First-principles data

compound; symmetry; case; method; result; experimental value
BeIr₂Zn; P4/mmm, no. 123; -; r2SCAN; "crystallographic density Dx 15.60 g/cm³; cohesive energy (E_coh) 5.23 eV per atom; electronic DOS g(EF) 0.902 per eV per atom"; -
LaAuGe; P-6m2; -; r2SCAN; "crystallographic density Dx 9.37 g/cm³; cohesive energy (E_coh) 4.69 eV per atom; electronic DOS g(EF) 0.613 per eV per atom"; -
Co₂Li₂S₅Sn; C2, no. 5; -; r2SCAN; "crystallographic density Dx 3.35 g/cm³; energy relative to the most stable decomposition products 22 meV per atom; cohesive energy (E_coh) 3.88 eV per atom"; -
CaHN; Pnma, no. 62; -; r2SCAN; "crystallographic density Dx 2.68 g/cm³; energy relative to the most stable decomposition products 32 meV per atom; cohesive energy (E_coh) 3.96 eV per atom"; -
CaGaPd₂; Fm-3m, no. 225; -; PBEsol; "crystallographic density Dx 7.91 g/cm³; electronic DOS g(EF) 0.52 per eV per atom"; -
BiLiS₂; R-3m, no. 166; -; r²SCAN+D4; "crystallographic density Dx 5.48 g/cm³; energy relative to the most stable decomposition products -6 meV per atom"; -
AcBiTe; I4/mmm, no. 139; -; optB86b-vdW; "crystallographic density Dx 8.96 g/cm³; energy relative to the most stable decomposition products 13 meV per atom; electronic DOS g(EF) 0.17 per eV per atom"; -
La₂O₇Sn₂; Fd-3m, no. 227; -; r2SCAN; "crystallographic density Dx 6.75 g/cm³; energy relative to the most stable decomposition products -120 meV per atom; cohesive energy (E_coh) 5.93 eV per atom"; -
RbLuTe2; R-3m; -; r²SCAN+rVV10; "crystallographic density Dx 6.04 g/cm³; energy relative to the most stable decomposition products -121 meV per atom; cohesive energy (E_coh) 4.17 eV per atom"; -
F₄PdTl₂; P4/mmm, no. 123; -; r2SCAN; "crystallographic density Dx 6.81 g/cm³; energy relative to the most stable decomposition products 27 meV per atom; cohesive energy (E_coh) 3.40 eV per atom"; -
FFe₃NiO₅; P2₁/c, no. 14; -; r²SCAN+U; "crystallographic density Dx 5.27 g/cm³; energy relative to the most stable decomposition products 29 meV per atom"; -
CuLaS₂; Pa-3, no. 205; -; r2SCAN; "crystallographic density Dx 4.75 g/cm³; cohesive energy (E_coh) 5.02 eV per atom"; CuLaS2 (monoclinic, P21/c): density = 5.3 g/cm³ (single crystal, X-ray density)
Cr2TiO5; C2/c; -; r2SCAN; "crystallographic density Dx 4.76 g/cm³; energy relative to the most stable decomposition products 53 meV per atom; cohesive energy (E_coh) 5.95 eV per atom"; -
B₁₀Mn₃; C2/m, no. 12; NM calculation; r2SCAN; "crystallographic density Dx 4.78 g/cm³; cohesive energy (E_coh) 5.73 eV per atom; electronic DOS g(EF) 0.236 per eV per atom"; -
BaSb3; C2/m; -; r2SCAN; "crystallographic density Dx 5.83 g/cm³; energy relative to the most stable decomposition products -22 meV per atom; electronic DOS g(EF) 0.11 per eV per atom"; -
LaN₄PTh; P2₁/m, no. 11; -; r²SCAN+rVV10; "crystallographic density Dx 7.55 g/cm³; energy relative to the most stable decomposition products 22 meV per atom; cohesive energy (E_coh) 6.33 eV per atom"; -
Br₇STa₃; Cm, no. 8; -; r²SCAN+rVV10; "crystallographic density Dx 6.85 g/cm³; energy relative to the most stable decomposition products -26 meV per atom; cohesive energy (E_coh) 4.59 eV per atom"; -
Hf2(CN2)N2; P-3m1; -; r²SCAN+rVV10; "crystallographic density Dx 8.27 g/cm³; cohesive energy (E_coh) 7.09 eV per atom"; -
BaBi₃Ni; P6₃/mmc, no. 194; -; r2SCAN; "crystallographic density Dx 9.03 g/cm³; energy relative to the most stable decomposition products 110 meV per atom; cohesive energy (E_coh) 3.08 eV per atom; electronic DOS g(EF) 0.53 per eV per atom"; -
NdO₄Pt₂; P4₂/mmc, no. 131; -; r²SCAN+rVV10; "crystallographic density Dx 10.40 g/cm³; energy relative to the most stable decomposition products 83 meV per atom; electronic DOS g(EF) 0.34 per eV per atom"; -
Be₃N₃Ti; P6₃/mmc, no. 194; -; r²SCAN+rVV10; "crystallographic density Dx 3.67 g/cm³; cohesive energy (E_coh) 5.82 eV per atom; electronic DOS g(EF) 0.162 per eV per atom"; -
Ga₃Pd₂Y; P6/mmm, no. 191; -; LDA; "crystallographic density Dx 8.59 g/cm³; electronic DOS g(EF) 0.33 per eV per atom"; -
BiMn₃N₃Ra₃; Fmmm, no. 69; -; r2SCAN; "crystallographic density Dx 8.05 g/cm³; energy relative to the most stable decomposition products 155 meV per atom; cohesive energy (E_coh) 3.64 eV per atom"; -
FeGe₂HfRu₄; I4₁/amd, no. 141; -; r²SCAN+rVV10; "crystallographic density Dx 11.64 g/cm³; energy relative to the most stable decomposition products 4 meV per atom; cohesive energy (E_coh) 6.29 eV per atom; electronic DOS g(EF) 0.20 per eV per atom"; -